DFT (PBEsol) predicts that Cu3TaSe2S2 (Cmm2, #35) has a cell volume V of 334.9 Å³ and a number of atoms in the cell of 16.

DFT (PBEsol) gives BaSi2 (Fddd, #70) a cell volume V of 597.3 Å³ and a number of atoms in the cell of 24.

PBE+rVV10L predicts that Ni has a unit cell volume (4 atoms) of 42.98 Å³ and a volume per atom of 10.75 Å³.

DFT (PBE) predicts that In3AlGa2P5As (P1, #1) has a unit cell volume of 574.5 Å³, a number of atoms in the cell of 24 and a volume per atom of 23.94 Å³.

DFT (LDA) gives ScOs2Ge2 (I4/mmm, #139) a conventional cell volume (Z = 2) of 164.0 Å³.

PET-MAD-S 1.6 (machine-learned potential) predicts that PbBe2Ge2 (P4/nmm, #129) has a unit cell volume (Z = 2) of 167.4 Å³.

HSE12s predicts that Nb2CuCS2 (P3m1) has a unit cell volume (Z = 1) of 87.52 Å³.

DFT (r2SCAN) predicts that Cu6AgGa6 (Immm, #71) has a unit cell volume (Z = 2) of 365.0 Å³.